* NaCaNbO4 (Cmcm, #63): r²SCAN shifted to the HSE06 gap direct absorption onset at α = 1 μm⁻¹ 6.04 eV, theoretical offset of the absorption onset above the band gap 0.34 eV, direct absorption onset at α = 10 μm⁻¹ 6.74 eV, absorption coefficient at 589 nm from direct transitions 0.00 per μm, ideal PCE at 0.5 μm absorber thickness (direct transitions only) 0.0 %
* zinc carbodiimide (ZnCN2) (R-3m, #166): r²SCAN shifted to the HSE06 gap direct absorption onset at α = 1 μm⁻¹ 5.29 eV, theoretical offset of the absorption onset above the band gap 1.86 eV, direct absorption onset at α = 10 μm⁻¹ 5.50 eV, absorption coefficient at 589 nm from direct transitions 0.00 per μm, ideal PCE at 0.5 μm absorber thickness (direct transitions only) 0.0 %
* AgZnF3 (R-3c, #167): r²SCAN shifted to the HSE06 gap direct absorption onset at α = 1 μm⁻¹ 4.41 eV, theoretical offset of the absorption onset above the band gap 0.67 eV, direct absorption onset at α = 10 μm⁻¹ 6.55 eV, absorption coefficient at 589 nm from direct transitions 0.00 per μm, ideal PCE at 0.5 μm absorber thickness (direct transitions only) 0.0 %
* KAcTiO4 (P4/nmm, #129): r²SCAN shifted to the HSE06 gap direct absorption onset at α = 1 μm⁻¹ 4.25 eV, theoretical offset of the absorption onset above the band gap 0.15 eV, direct absorption onset at α = 10 μm⁻¹ 5.25 eV, absorption coefficient at 589 nm from direct transitions 0.00 per μm, ideal PCE at 0.5 μm absorber thickness (direct transitions only) 0.0 %
* CsAgTcF6 (P-31c, #163): r²SCAN shifted to the HSE06 gap direct absorption onset at α = 1 μm⁻¹ 4.41 eV, theoretical offset of the absorption onset above the band gap 0.04 eV, absorption coefficient at 589 nm from direct transitions 0.00 per μm, ideal PCE at 0.5 μm absorber thickness (direct transitions only) 0.0 %
* CdGaAlS4 (I-4, #82): r²SCAN shifted to the HSE06 gap direct absorption onset at α = 1 μm⁻¹ 3.79 eV, theoretical offset of the absorption onset above the band gap 0.08 eV, direct absorption onset at α = 10 μm⁻¹ 4.68 eV, absorption coefficient at 589 nm from direct transitions 0.00 per μm, ideal PCE at 0.5 μm absorber thickness (direct transitions only) 0.4 %
* (C8H14N2)Cl2 (P-1): r²SCAN+rVV10 shifted to the HSE06 gap direct absorption onset at α = 1 μm⁻¹ 5.14 eV, theoretical offset of the absorption onset above the band gap 0.19 eV, direct absorption onset at α = 10 μm⁻¹ 5.33 eV, absorption coefficient at 589 nm from direct transitions 0.00 per μm, ideal PCE at 0.5 μm absorber thickness (direct transitions only) 0.0 %
* VSb2F8 (C2/c, #15): r²SCAN+U shifted to the HSE06 gap direct absorption onset at α = 1 μm⁻¹ 3.13 eV, theoretical offset of the absorption onset above the band gap 0.37 eV, direct absorption onset at α = 10 μm⁻¹ 6.48 eV, absorption coefficient at 589 nm from direct transitions 0.00 per μm, ideal PCE at 0.5 μm absorber thickness (direct transitions only) 2.5 %